Simulation summary

Crystal  Symmetry  Case  Method  Remark  Conduction-band effective mass [m0]
hexagonal InCoLa3S7  P6_3, no. 173  -  r2SCAN  -  16.00
orthorhombic AuGaO3  Cmmm, no. 65  -  r2SCAN  doubtful  1.74
orthorhombic AlNa2KP2  Ibam, no. 72  -  r2SCAN+rVV10  -  0.30
orthorhombic MnRbKF5  Pmmm, no. 47  -  r2SCAN  doubtful  3.67
Mg3CdO2S2  C2  -  r2SCAN  -  0.27
orthorhombic TlNa2Br3  Immm, no. 71  -  PBEsol  -  0.58
orthorhombic MnMgGeO4  Imma, no. 74  -  r2SCAN+U  -  0.36
rhombohedral VRb3O3S  R3c, no. 161  -  r2SCAN+rVV10  -  7.40
monoclinic RhSr2F7  P2_1/c, no. 14  -  r2SCAN  -  8.80
rhombohedral Ag3Rb3P2  R-3m, no. 166  -  r2SCAN+rVV10  -  0.37
C5H8N12O5  P-1  -  r2SCAN+rVV10  -  19.00
Pb3S2Br2  C2/m  -  PBEsol  -  0.30
MgCd3Te4  P-4m2  on the lattice of MgZn3Te4  HSE06  -  0.14
monoclinic ZnNaKTe2  C2/c, no. 15  -  r2SCAN+rVV10  -  0.28
monoclinic CrY2K3Se6  C2/m, no. 12  -  r2SCAN+rVV10  -  3.60
hexagonal MoW2Se6  P-6m2, no. 187  +1.5% biaxial strain in the (0001) plane  r2SCAN+D3(BJ)  -  0.70
triclinic NpBrCl4  P-1, no. 2  -  r2SCAN+rVV10  -  12.00
BaPrCuTe3  Cmcm  -  r2SCAN+rVV10  -  0.51
C13H21NaO4  P1  -  r2SCAN+rVV10  -  3.30
(CS2)(S12)  R-3m  -  r2SCAN+rVV10  -  0.69
triclinic CrPSe4  P-1, no. 2  -  r2SCAN+rVV10  -  1.50
Fr2Bi2O5  P1  -  r2SCAN  -  2.70
monoclinic NpAgLiO5  C2/c, no. 15  -  r2SCAN  -  3.70
tetragonal In3Sc4N7  I4/mmm, no. 139  I4/mmm order with 57% unlike pairs  vdW-DF-C09  -  0.29
Zn2SeTe  Cm  -  LDA  -  0.07
monoclinic TlPrSe2O6  C2/c, no. 15  -  r2SCAN  -  1.30
trigonal Co2TlK3F9  P-3m1, no. 164  -  r2SCAN+U  -  0.80
tetragonal Cd5Se4Te  I-4, no. 82  -  r2SCAN+D3(BJ)  -  0.09
rhombohedral SnCdCl6  R-3, no. 148  -  HSE06  -  0.50
monoclinic VBa2F8  C2/m, no. 12  -  r2SCAN+U  -  22.00
rhombohedral CdPb3Te4  R-3m, no. 166  +2.4% biaxial strain in the (0001) plane, other dimensions held  r2SCAN  -  0.16
monoclinic GaAl2Cd3Sb3Te3  Cm, no. 8  -  PBEsol  -  0.05